Within optB88-vdW, SnZnO2 in No. 74 is found to have a unit cell volume of 275.3 Å³, a number of atoms in the cell of 16 and a volume per atom of 17.21 Å³. Within PET-OMat-S (machine-learned potential), MoTiCa2O6 in No. 123 is found to have a cell volume (10 atoms) of 123.7 Å³ and a volume per atom of 12.37 Å³. GaInS2Se in No. 8 was studied in DFT-PBEsol (remark: doubtful: it relaxed to a cell whose proportions differ from the given one's by over 8%), where its unit cell volume (Z = 2) equals 243.0 Å³ and its volume per atom equals 24.30 Å³. WCl4 (tungsten tetrachloride) in No. 12 was studied in PBE+U, where its volume of the conventional unit cell (20 atoms) equals 632.8 Å³ and its volume per atom equals 31.64 Å³. chalcopyrite copper aluminum ditelluride was studied in DFT-PBEsol, where its volume of the conventional unit cell equals 429.8 Å³ and its number of atoms in the cell equals 16. Within DFT (r2SCAN), LaLiSe2 in No. 164 is found to have a unit cell volume of 106.3 Å³, a number of formula units Z of 1 and a volume per atom of 26.58 Å³. Within DFT-PBEsol, InZnY2 in No. 38 is found to have a unit-cell volume of 196.5 Å³, a number of formula units Z of 2 and a volume per atom of 24.56 Å³. NbTaS5 in No. 25 was studied in DFT (r2SCAN), where its unit-cell volume equals 405.3 Å³, its number of formula units Z equals 2 and its volume per atom equals 28.95 Å³.